crystal, space group, functional, remark, result
LiCa₂Mg₁₂Ni₄AlO₂₀, #2, r2SCAN+U+rVV10, -, largest local moment 1.65 μ_B; μ_0M 0.00 T; energy advantage of parallel spin alignment over the best alternative arrangement -107 meV per magnetic atom
La₂MgVO₆, #148, r²SCAN, the magnetic order is undecided, largest local moment 0.77 μ_B; μ_0M 0.10 T; energy advantage of parallel spin alignment over the best alternative arrangement -4 meV per magnetic atom
Y₇B₃, #11, r²SCAN, the magnetic order is undecided, largest local moment 0.45 μ_B; μ_0M 0.11 T; absolute spin polarisation at the Fermi level 4 %; energy advantage of parallel spin alignment over the best alternative arrangement 1 meV per magnetic atom
Ba₅Zr₂P₃, #139, r²SCAN, -, largest local moment 0.07 μ_B; μ_0M 0.00 T; absolute spin polarisation at the Fermi level 0.00 %; energy advantage of parallel spin alignment over the best alternative arrangement -25 meV per magnetic atom
Sc₂Re, #164, r²SCAN, the magnetic order is undecided, largest local moment 0.32 μ_B; μ_0M 0.00 T; absolute spin polarisation at the Fermi level 0.00 %; energy advantage of parallel spin alignment over the best alternative arrangement -2 meV per magnetic atom
HfMnAl, #38, r²SCAN, -, largest local moment 3.19 μ_B; μ_0M 0.24 T; absolute spin polarisation at the Fermi level 2 %
Gd₂ZrO₅, #14, HSE, the magnetic order is undecided, largest local moment 6.85 μ_B; μ_0M 0.00 T; energy advantage of parallel spin alignment over the best alternative arrangement -1 meV per magnetic atom
IrSiO₄, #1, r²SCAN, -, largest local moment 0.19 μ_B; μ_0M 0.00 T; absolute spin polarisation at the Fermi level 0.00 %
Tl₃LuCd₄Zn₆Mn₂Sc₂S₁₈, #10, r²SCAN, -, largest local moment 4.15 μ_B; μ_0M 0.00 T; energy advantage of parallel spin alignment over the best alternative arrangement -114 meV per magnetic atom
Au₂GeMoO₆, #143, r²SCAN, the magnetic order is undecided, largest local moment 0.47 μ_B; μ_0M 0.00 T; absolute spin polarisation at the Fermi level 54 %; energy advantage of parallel spin alignment over the best alternative arrangement 0.0 meV per magnetic atom
Ga₂SnVO₄, #11, r2SCAN+U+rVV10, the magnetic order is undecided, largest local moment 1.58 μ_B; μ_0M 0.00 T; absolute spin polarisation at the Fermi level 0.00 %; energy advantage of parallel spin alignment over the best alternative arrangement -9 meV per magnetic atom
Sr₇Mn₇O₂₀, #10, r2SCAN+U, -, largest local moment 3.09 μ_B; μ_0M 0.00 T; energy advantage of parallel spin alignment over the best alternative arrangement -35 meV per magnetic atom
Y3Pt, Pnma, r²SCAN, -, largest local moment 0.06 μ_B; μ_0M 0.06 T; absolute spin polarisation at the Fermi level 16 %; energy advantage of parallel spin alignment over the best alternative arrangement 8 meV per magnetic atom
lithium iron nitride, #72, r²SCAN, -, largest local moment 0.85 μ_B; μ_0M 0.22 T
FeRu₃Os₂Al₄, #123, r²SCAN, -, largest local moment 2.81 μ_B; μ_0M 0.00 T; absolute spin polarisation at the Fermi level 0.00 %; energy advantage of parallel spin alignment over the best alternative arrangement -88 meV per magnetic atom
Ba₂Ni₃N₂, #64, r²SCAN, the magnetic order is undecided, largest local moment 0.39 μ_B; μ_0M 0.10 T; absolute spin polarisation at the Fermi level 2 %; energy advantage of parallel spin alignment over the best alternative arrangement 0.0 meV per magnetic atom
NiCo₂SnO₆, #2, r2SCAN+U+rVV10, the magnetic order is undecided, largest local moment 2.60 μ_B; μ_0M 0.06 T; absolute spin polarisation at the Fermi level 100 %; energy advantage of parallel spin alignment over the best alternative arrangement -29 meV per magnetic atom
Mn₇InN₂, #225, r²SCAN, the magnetic order is undecided, largest local moment 3.88 μ_B; μ_0M 0.00 T; absolute spin polarisation at the Fermi level 0.00 %; energy advantage of parallel spin alignment over the best alternative arrangement -76 meV per magnetic atom
Y₄CoSi₂, #62, r²SCAN, -, largest local moment 1.48 μ_B; μ_0M 0.00 T; energy advantage of parallel spin alignment over the best alternative arrangement -14 meV per magnetic atom
Zn₂PdIrS₅, #5, r2SCAN+rVV10, the magnetic order is undecided, largest local moment 0.29 μ_B; μ_0M 0.02 T; absolute spin polarisation at the Fermi level 22 %; energy advantage of parallel spin alignment over the best alternative arrangement 0.0 meV per magnetic atom
CuPd4O5, Ama2, r2SCAN+U, -, largest local moment 0.62 μ_B; μ_0M 0.00 T; energy advantage of parallel spin alignment over the best alternative arrangement -6.2 meV per magnetic atom
LiThIr4, F-43m, r²SCAN, the magnetic order is undecided, largest local moment 0.13 μ_B; μ_0M 0.06 T; absolute spin polarisation at the Fermi level 25 %; energy advantage of parallel spin alignment over the best alternative arrangement 1 meV per magnetic atom
Cu₂NiAlS₄, #82, r²SCAN, -, largest local moment 1.31 μ_B; μ_0M 0.00 T; energy advantage of parallel spin alignment over the best alternative arrangement -59 meV per magnetic atom
CuCo(SCN)₄, #10, r2SCAN+rVV10, the magnetic order is undecided, largest local moment 0.94 μ_B; μ_0M 0.10 T; energy advantage of parallel spin alignment over the best alternative arrangement -2 meV per magnetic atom